Formula  Symmetry  Case  Method  Remark  Result  experiment
Zn3Te2Se  Cc, #9  at 300 kelvin  r2SCAN+rVV10  -  lattice contribution to the thermal conductivity 11 W m⁻¹ K⁻¹; isotopically pure lattice thermal conductivity 11 W m⁻¹ K⁻¹; lattice thermal conductivity at a grain size of 100 nm 4.8 W m⁻¹ K⁻¹; phononic thermal diffusivity 7.1 mm²/s; constant-volume heat capacity 1.52 MJ/(m³ K); heat-capacity-weighted mean anharmonic linewidth relative to frequency (%) 0.94  -
La2O2(SO4) (lanthanum oxysulfate)  C2/c, #15  at 300 kelvin  r2SCAN  -  lattice thermal conductivity along the a axis 2.3 W m⁻¹ K⁻¹; lattice contribution to the b-axis thermal conductivity 4.1 W m⁻¹ K⁻¹; c-axis lattice thermal conductivity 4.0 W m⁻¹ K⁻¹  -
barium aluminum ruthenium oxide Ba2AlRuO6  R-3m, #166  at 600 kelvin  r2SCAN  -  lattice thermal conductivity along the a axis 2.6 W m⁻¹ K⁻¹; lattice contribution to the b-axis thermal conductivity 2.6 W m⁻¹ K⁻¹; c-axis lattice thermal conductivity 3.3 W m⁻¹ K⁻¹  -
barium dysprosium manganese oxide BaDy2MnO5  Pnma, #62  at 600 kelvin  r2SCAN+U  -  lattice contribution to the thermal conductivity 1.9 W m⁻¹ K⁻¹; isotopically pure lattice thermal conductivity 1.9 W m⁻¹ K⁻¹; lattice thermal conductivity at a grain size of 100 nm 1.7 W m⁻¹ K⁻¹; phononic thermal diffusivity 0.68 mm²/s; constant-volume heat capacity 2.80 MJ/(m³ K); heat-capacity-weighted mean anharmonic linewidth relative to frequency (%) 6.6  -
magnesium cobalt oxide Mg3CoO4  Cmmm, #65  at 600 kelvin  r2SCAN+U  -  lattice thermal conductivity along the a axis 13 W m⁻¹ K⁻¹; lattice contribution to the b-axis thermal conductivity 12 W m⁻¹ K⁻¹; c-axis lattice thermal conductivity 14 W m⁻¹ K⁻¹  -
Gd3ScO6  R-3  at 300 K  r2SCAN  -  lattice contribution to the thermal conductivity 10 W m⁻¹ K⁻¹; isotopically pure lattice thermal conductivity 10 W m⁻¹ K⁻¹; lattice thermal conductivity at a grain size of 100 nm 4.8 W m⁻¹ K⁻¹; phononic thermal diffusivity 4.3 mm²/s; constant-volume heat capacity 2.31 MJ/(m³ K); heat-capacity-weighted mean anharmonic linewidth relative to frequency (%) 1.7  -
barium zirconium fluoride Ba3ZrF10  Cmcm, #63  at 300 kelvin  r2SCAN  -  lattice thermal conductivity along the a axis 0.92 W m⁻¹ K⁻¹; lattice contribution to the b-axis thermal conductivity 0.74 W m⁻¹ K⁻¹; c-axis lattice thermal conductivity 1.2 W m⁻¹ K⁻¹  -
lithium tantalum oxide LiTa3O8  P2_1/c, #14  at 600 kelvin  r2SCAN  -  lattice contribution to the thermal conductivity 2.0 W m⁻¹ K⁻¹; isotopically pure lattice thermal conductivity 2.0 W m⁻¹ K⁻¹; lattice thermal conductivity at a grain size of 100 nm 1.7 W m⁻¹ K⁻¹; phononic thermal diffusivity 0.60 mm²/s; constant-volume heat capacity 3.32 MJ/(m³ K); heat-capacity-weighted mean anharmonic linewidth relative to frequency (%) 7.0  -
CrBO3 (chromium borate)  R-3c, #167  at 600 kelvin  r2SCAN+U  -  lattice thermal conductivity along the a axis 22 W m⁻¹ K⁻¹; lattice contribution to the b-axis thermal conductivity 22 W m⁻¹ K⁻¹; c-axis lattice thermal conductivity 20 W m⁻¹ K⁻¹  -
CuF3  R-3c  at 300 K  r2SCAN  -  lattice contribution to the thermal conductivity 15 W m⁻¹ K⁻¹; isotopically pure lattice thermal conductivity 15 W m⁻¹ K⁻¹; lattice thermal conductivity at a grain size of 100 nm 11 W m⁻¹ K⁻¹; phononic thermal diffusivity 5.0 mm²/s; constant-volume heat capacity 3.06 MJ/(m³ K); heat-capacity-weighted mean anharmonic linewidth relative to frequency (%) 1.3  -
yttrium indium sulfide Y3InS6  Pnnm, #58  at 600 kelvin  r2SCAN  -  lattice contribution to the thermal conductivity 0.98 W m⁻¹ K⁻¹; isotopically pure lattice thermal conductivity 0.99 W m⁻¹ K⁻¹; lattice thermal conductivity at a grain size of 100 nm 0.93 W m⁻¹ K⁻¹; phononic thermal diffusivity 0.52 mm²/s; constant-volume heat capacity 1.89 MJ/(m³ K); heat-capacity-weighted mean anharmonic linewidth relative to frequency (%) 6.0  -
bismuth aluminum oxide BiAlO3  Pcca, #54  at 300 kelvin  r2SCAN  -  lattice thermal conductivity along the a axis 6.0 W m⁻¹ K⁻¹; lattice contribution to the b-axis thermal conductivity 4.6 W m⁻¹ K⁻¹; c-axis lattice thermal conductivity 2.7 W m⁻¹ K⁻¹  -
thorium tin iodide ThSnI6  P-31c, #163  at 300 kelvin  r2SCAN+rVV10  -  lattice thermal conductivity along the a axis 0.35 W m⁻¹ K⁻¹; lattice contribution to the b-axis thermal conductivity 0.35 W m⁻¹ K⁻¹; c-axis lattice thermal conductivity 0.49 W m⁻¹ K⁻¹  -
SiC (silicon carbide)  P3m1, #156  at 300 kelvin  r2SCAN  -  lattice thermal conductivity along the a axis 430 W m⁻¹ K⁻¹; lattice contribution to the b-axis thermal conductivity 430 W m⁻¹ K⁻¹; c-axis lattice thermal conductivity 350 W m⁻¹ K⁻¹  SiC (4H, P63mc): thermal conductivity = 345 W/(m K) (single crystal, along c, 300 K, semi-insulating); SiC (6H, P63mc): thermal conductivity = 4.9 W/(cm K) (single crystal, in the basal plane, 300 K, n-type, N impurity 1e17 per cm3, longitudinal heat flow)
zinc manganese telluride Zn3MnTe4  P-43m, #215  at 300 kelvin  r2SCAN+rVV10  -  lattice contribution to the thermal conductivity 12 W m⁻¹ K⁻¹; isotopically pure lattice thermal conductivity 13 W m⁻¹ K⁻¹; lattice thermal conductivity at a grain size of 100 nm 4.7 W m⁻¹ K⁻¹; phononic thermal diffusivity 9.0 mm²/s; constant-volume heat capacity 1.38 MJ/(m³ K); heat-capacity-weighted mean anharmonic linewidth relative to frequency (%) 1.1  -
Ca2VO4Cl  Pbcm  at 600 K  r2SCAN  -  lattice contribution to the thermal conductivity 1.4 W m⁻¹ K⁻¹; isotopically pure lattice thermal conductivity 1.4 W m⁻¹ K⁻¹; lattice thermal conductivity at a grain size of 100 nm 1.3 W m⁻¹ K⁻¹; phononic thermal diffusivity 0.55 mm²/s; constant-volume heat capacity 2.48 MJ/(m³ K); heat-capacity-weighted mean anharmonic linewidth relative to frequency (%) 7.2  -
uranium molybdenum oxide UMoO5  Pcca, #54  at 600 kelvin  r2SCAN+U  -  lattice contribution to the thermal conductivity 3.7 W m⁻¹ K⁻¹; isotopically pure lattice thermal conductivity 3.8 W m⁻¹ K⁻¹; lattice thermal conductivity at a grain size of 100 nm 3.1 W m⁻¹ K⁻¹; phononic thermal diffusivity 1.4 mm²/s; constant-volume heat capacity 2.75 MJ/(m³ K); heat-capacity-weighted mean anharmonic linewidth relative to frequency (%) 4.6  -
MgSb4Te7  P-3m1, #164  at 300 kelvin  r2SCAN+rVV10  -  lattice contribution to the thermal conductivity 1.3 W m⁻¹ K⁻¹; isotopically pure lattice thermal conductivity 1.3 W m⁻¹ K⁻¹; lattice thermal conductivity at a grain size of 100 nm 1.1 W m⁻¹ K⁻¹; phononic thermal diffusivity 0.99 mm²/s; constant-volume heat capacity 1.27 MJ/(m³ K); heat-capacity-weighted mean anharmonic linewidth relative to frequency (%) 3.5  -
iron cobalt boride FeCo2B  Pnma, #62  at 300 kelvin  r2SCAN  metallic, and in good metals electrons carry most of the heat; the lattice part leaves out scattering by electrons, so may be too high  lattice thermal conductivity along the a axis 9.8 W m⁻¹ K⁻¹; lattice contribution to the b-axis thermal conductivity 11 W m⁻¹ K⁻¹; c-axis lattice thermal conductivity 8.2 W m⁻¹ K⁻¹  -
β-SbO2  C2/c  at 300 K  r2SCAN  -  lattice contribution to the thermal conductivity 10 W m⁻¹ K⁻¹; isotopically pure lattice thermal conductivity 10 W m⁻¹ K⁻¹; lattice thermal conductivity at a grain size of 100 nm 5.8 W m⁻¹ K⁻¹; phononic thermal diffusivity 4.1 mm²/s; constant-volume heat capacity 2.45 MJ/(m³ K); heat-capacity-weighted mean anharmonic linewidth relative to frequency (%) 1.4  -
AgBO2 (silver metaborate)  I-42d, #122  at 600 kelvin  r2SCAN  -  lattice contribution to the thermal conductivity 4.4 W m⁻¹ K⁻¹; isotopically pure lattice thermal conductivity 4.5 W m⁻¹ K⁻¹; lattice thermal conductivity at a grain size of 100 nm 3.8 W m⁻¹ K⁻¹; phononic thermal diffusivity 1.1 mm²/s; constant-volume heat capacity 3.94 MJ/(m³ K); heat-capacity-weighted mean anharmonic linewidth relative to frequency (%) 4.6  -
ordered SnSe0.5S0.5  Pmn2_1, #31  at 300 kelvin  r2SCAN+rVV10  -  lattice contribution to the thermal conductivity 1.8 W m⁻¹ K⁻¹; isotopically pure lattice thermal conductivity 1.8 W m⁻¹ K⁻¹; lattice thermal conductivity at a grain size of 100 nm 1.4 W m⁻¹ K⁻¹; phononic thermal diffusivity 1.1 mm²/s; constant-volume heat capacity 1.54 MJ/(m³ K); heat-capacity-weighted mean anharmonic linewidth relative to frequency (%) 2.1  -
K2GdF5  Pnma  at 300 K  r2SCAN  -  lattice thermal conductivity along the a axis 1.0 W m⁻¹ K⁻¹; lattice contribution to the b-axis thermal conductivity 1.5 W m⁻¹ K⁻¹; c-axis lattice thermal conductivity 0.99 W m⁻¹ K⁻¹  -
BiFeSbO6  P312  at 600 K  r2SCAN+U  metallic, and in good metals electrons carry most of the heat; the lattice part leaves out scattering by electrons, so may be too high  lattice thermal conductivity along the a axis 2.9 W m⁻¹ K⁻¹; lattice contribution to the b-axis thermal conductivity 2.9 W m⁻¹ K⁻¹; c-axis lattice thermal conductivity 2.2 W m⁻¹ K⁻¹  -
cobalt manganese selenide Co2MnSe4  Fd-3m, #227  at 600 kelvin  r2SCAN  -  lattice contribution to the thermal conductivity 5.8 W m⁻¹ K⁻¹; isotopically pure lattice thermal conductivity 5.9 W m⁻¹ K⁻¹; lattice thermal conductivity at a grain size of 100 nm 3.6 W m⁻¹ K⁻¹; phononic thermal diffusivity 2.7 mm²/s; constant-volume heat capacity 2.16 MJ/(m³ K); heat-capacity-weighted mean anharmonic linewidth relative to frequency (%) 1.2  -
calcium molybdenum nitride Ca3MoN4  Pmn2_1, #31  at 300 kelvin  r2SCAN  -  lattice thermal conductivity along the a axis 9.8 W m⁻¹ K⁻¹; lattice contribution to the b-axis thermal conductivity 7.1 W m⁻¹ K⁻¹; c-axis lattice thermal conductivity 14 W m⁻¹ K⁻¹  -
gallium sulfide GaS2  P-1, #2  at 600 kelvin  r2SCAN+rVV10  -  lattice contribution to the thermal conductivity 2.9 W m⁻¹ K⁻¹; isotopically pure lattice thermal conductivity 3.0 W m⁻¹ K⁻¹; lattice thermal conductivity at a grain size of 100 nm 2.4 W m⁻¹ K⁻¹; phononic thermal diffusivity 1.6 mm²/s; constant-volume heat capacity 1.81 MJ/(m³ K); heat-capacity-weighted mean anharmonic linewidth relative to frequency (%) 4.9  -
SrFeTeO6  C2, #5  at 600 kelvin  r2SCAN+U  -  lattice contribution to the thermal conductivity 3.2 W m⁻¹ K⁻¹; isotopically pure lattice thermal conductivity 3.2 W m⁻¹ K⁻¹; lattice thermal conductivity at a grain size of 100 nm 2.7 W m⁻¹ K⁻¹; phononic thermal diffusivity 1.1 mm²/s; constant-volume heat capacity 2.78 MJ/(m³ K); heat-capacity-weighted mean anharmonic linewidth relative to frequency (%) 3.4  -
InCrF6  R-3  at 600 K  r2SCAN+U  -  lattice contribution to the thermal conductivity 3.1 W m⁻¹ K⁻¹; isotopically pure lattice thermal conductivity 3.2 W m⁻¹ K⁻¹; lattice thermal conductivity at a grain size of 100 nm 2.6 W m⁻¹ K⁻¹; phononic thermal diffusivity 1.0 mm²/s; constant-volume heat capacity 3.00 MJ/(m³ K); heat-capacity-weighted mean anharmonic linewidth relative to frequency (%) 6.1  -
Nb3SeBr7  P3m1, #156  at 300 kelvin  r2SCAN+rVV10  -  lattice contribution to the thermal conductivity 4.0 W m⁻¹ K⁻¹; isotopically pure lattice thermal conductivity 4.0 W m⁻¹ K⁻¹; lattice thermal conductivity at a grain size of 100 nm 2.5 W m⁻¹ K⁻¹; phononic thermal diffusivity 2.6 mm²/s; constant-volume heat capacity 1.52 MJ/(m³ K); heat-capacity-weighted mean anharmonic linewidth relative to frequency (%) 0.93  -
Co7NiSi16  Fm-3m  at 600 K  r2SCAN  metallic, and in good metals electrons carry most of the heat; by r2SCAN, their part is 79 W/(m K) at 300 K; the lattice part leaves out scattering by electrons, so may be too high  lattice contribution to the thermal conductivity 11 W m⁻¹ K⁻¹; isotopically pure lattice thermal conductivity 11 W m⁻¹ K⁻¹; lattice thermal conductivity at a grain size of 100 nm 8.6 W m⁻¹ K⁻¹; phononic thermal diffusivity 3.5 mm²/s; constant-volume heat capacity 3.16 MJ/(m³ K); heat-capacity-weighted mean anharmonic linewidth relative to frequency (%) 1.5  -
zinc manganese oxide Zn4MnO5  P3m1, #156  at 300 kelvin  r2SCAN+U  -  lattice contribution to the thermal conductivity 25 W m⁻¹ K⁻¹; isotopically pure lattice thermal conductivity 27 W m⁻¹ K⁻¹; lattice thermal conductivity at a grain size of 100 nm 14 W m⁻¹ K⁻¹; phononic thermal diffusivity 9.1 mm²/s; constant-volume heat capacity 2.76 MJ/(m³ K); heat-capacity-weighted mean anharmonic linewidth relative to frequency (%) 0.85  -